| formula | space group | system | theory | remark | self-trapping energy [eV] |
|---|---|---|---|---|---|
| GeSb4S7 | P21/m | self-trapped electron | r2SCAN+rVV10 | no self-trapped carrier was found | 0.00 |